Calculated properties

We ran PBE+U on trigonal BaSrVSnO₆ (space group P3m1) and found that its volume of the unit cell is 155.1 Å³ and its number of atoms in the cell is 10.
When cubic Ta₂MoHg (space group Fm-3m) is calculated with LDA, the volume of the unit cell (16 atoms) is 275.0 Å³.
When delafossite CuAlO₂ (space group R-3m) is calculated with LDA, the volume of the unit cell (hexagonal axes) is 115.6 Å³ and the number of formula units Z is 3.
When Ba (space group Im-3m) is calculated with PET-OMAD-S (machine-learned potential), the volume of the unit cell (2 atoms) is 116.6 Å³.
We ran PET-OMat-S (machine-learned potential) on MgLu₂S₄ thiospinel and found that its volume of the unit cell is 1328 Å³ and its number of atoms in the cell is 56.
We ran r²SCAN on HfWO5 (space group Pm) and found that its volume of the unit cell (Z = 2) is 179.3 Å³ and its volume per atom is 12.81 Å³.
When trigonal ZnHg₄S₅ (space group P3m1) is calculated with PBEsol, the volume of the unit cell is 483.4 Å³ and the number of formula units Z is 2.
We ran r2SCAN+rVV10 on orthorhombic Rb₆H₄Se (space group Cmcm) and found that its volume of the unit cell is 1313 Å³ and its number of formula units Z is 4.
When tetragonal CoNiSi₂ (space group P4mm) is calculated with LDA, the volume of the unit cell is 43.78 Å³ and the number of atoms in the cell is 4.
We ran HSE06 on trigonal Li₂SiF₆ (space group P312) and found that its volume of the unit cell (9 atoms) is 90.00 Å³.
When orthorhombic SrZrSi₂ (space group Amm2) is calculated with PBEsol, the volume of the unit cell is 175.6 Å³ and the number of formula units Z is 2.
We ran PBEsol on monoclinic Pd₂TeSe₃ (space group P2₁) and found that its volume of the unit cell is 245.0 Å³, its number of formula units Z is 2 and its volume per atom is 20.42 Å³.
We ran BLYP on β-cristobalite AlPO₄ and found that its volume of the unit cell is 433.8 Å³ and its number of atoms in the cell is 24.
We ran PET-MAD-S 1.6 (machine-learned potential) on triclinic Pd₅Au₄Ag₂ (space group P-1) and found that its volume of the unit cell is 179.8 Å³, its number of atoms in the cell is 11 and its volume per atom is 16.34 Å³.
We ran r2SCAN+rVV10 on monoclinic C₁₂H₈CuN₂O₄ (space group Cc) and found that its volume of the unit cell (108 atoms) is 1310 Å³.
We ran PBEsol on Ca2Ru3O8 (space group C2/m) (remark: doubtful) and found that its volume of the unit cell (Z = 2) is 315.1 Å³.